Computed values

Calculations on monoclinic CrBO3 (space group C2/c) with GGA-PBE yield a volume of the unit cell of 350.4 Å³ and a number of atoms in the cell of 40.
With HSE, we obtain for cubic Cu7In (space group Fm-3m) a volume of the unit cell of 422.8 Å³ and a number of formula units Z of 4.
Calculations on Ge3P4 (space group P-43m) with r²SCAN yield a volume of the unit cell of 142.9 Å³, a number of atoms in the cell of 7 and a volume per atom of 20.41 Å³.
With r2SCAN+rVV10, we obtain for triclinic C2Cl16Si6 (space group P-1) a volume of the unit cell of 579.9 Å³ and a number of atoms in the cell of 24.
Calculations on Li (space group Im-3m) with PET-OMAD-S (machine-learned potential) yield a volume of the unit cell of 40.47 Å³ and a number of atoms in the cell of 2.
With LDA, we obtain for rhombohedral In5NP2As2 (space group R3m) a volume of the unit cell (hexagonal axes, Z = 3) of 717.0 Å³.
Calculations on SbGa3N2AsP (space group Cm) with GGA-PBE yield a volume of the unit cell (Z = 2) of 290.5 Å³.
With PBE+U, we obtain for monoclinic Mg2Cr2Nb2O9 (space group C2) a volume of the unit cell of 694.8 Å³ and a number of formula units Z of 4.
Calculations on monoclinic Ca3SnGe2Te6 (space group Pm) with r2SCAN+rVV10 yield a volume of the unit cell (12 atoms) of 372.4 Å³.
With r2SCAN+U+rVV10, we obtain for orthorhombic KMnBr3 (space group Pnma) a volume of the unit cell of 560.8 Å³ and a number of atoms in the cell of 20.
With r²SCAN, we obtain for hexagonal Cs2PoO3 (space group P63) a volume of the unit cell of 325.1 Å³, a number of atoms in the cell of 12 and a volume per atom of 27.09 Å³.
With r²SCAN, we obtain for trigonal NaSrLaBr6 (space group P3) a volume of the unit cell (9 atoms) of 264.7 Å³.